## melt-quenched amorphous Hf0.67Si0.28Al0.05OxNy (N/(N+O) = 0.5)
r²SCAN+rVV10 results
remark: a learned potential made the glass
mean Born charge of Al: 3.03 e
mean Born charge of Hf: 4.68 e
mean Born charge of N: -2.93 e
mean Born charge of O: -2.45 e
mean Born charge of Si: 3.44 e

## Hf1 Nb5 in #65
r²SCAN results
formation energy per atom: 0.04 eV/atom

## O4 Sn1 Zn2 in #91, conduction electrons
HSE06+SOC results
Seebeck coefficient α for a doping density of 1e+18/cm³ at 900 K: -464 uV/K
Seebeck coefficient α for a doping density of 1e+19/cm³ at 900 K: -270 uV/K
Seebeck coefficient α for a doping density of 1e+20/cm³ at 900 K: -105 uV/K

## Ba6 Cu6 La3 O25 Ta3 in #47, neutral O vacancy (V_{O})
r²SCAN results
change in total cell magnetization due to one vacancy: 0.00 μ_B

## Tl3Pu2TiS6 in C2/m
r²SCAN shifted to the HSE06 gap results
index of refraction at 589 nm almost perpendicular to the ab-plane: 2.86
refractive index nb at 589 nm: 3.58
n(589 nm) at 9° from the a axis: 3.52

## Ca1 N3 W1 in #12
r²SCAN results
volume: 14.5 Å³ per atom

## P3 Si1 Te4 Y8 in #166
r²SCAN+rVV10 results
plasma energy ħω_p: 3.70 eV
vF,rms: 6.57 ×10⁵ m/s
electrical resistivity times electron MFP: 24.2 ×10⁻¹⁶ Ω m²
plasma frequency along the direction where it is lowest: 2.61 eV
ħω_p (max): 4.14 eV
ρ0λ along the best axis: 19.5 ×10⁻¹⁶ Ω m²

## Al1 Cu1 F6 Tl1 in #5
r²SCAN+U results
saturation magnetization: 0.084 T

## antifluorite Rb2Te in Fm-3m, electrons
HSE06+SOC results
(S²σ/τ)_max at T = 300 K: 2.3 ×10¹⁰ W/(m K² s)
(S²σ/τ)_max at T = 600 K: 6.4 ×10¹⁰ W/(m K² s)
(S²σ/τ)_max at T = 900 K: 11 ×10¹⁰ W/(m K² s)

## O8 V3 Zn1 in #45
r²SCAN+U results
remark: without LO-TO splitting
highest phonon wavenumber at q = 0 (without LO–TO splitting): 1015 1/cm

## In2B3AsBi4 in R3m
r²SCAN results
remark: without LO-TO splitting
highest phonon wavenumber at q = 0 (without LO–TO splitting): 595 1/cm

## Ga5 Pd1 Y3 in #189
r²SCAN results
interband imaginary permittivity ε″ at 0.5 eV: 24
interband imaginary permittivity ε″ at 0.75 eV: 25
interband imaginary permittivity ε″ at 1 eV: 24
interband imaginary permittivity ε″ at 1.25 eV: 21
interband imaginary permittivity ε″ at 1.5 eV: 24
interband imaginary permittivity ε″ at 2 eV: 25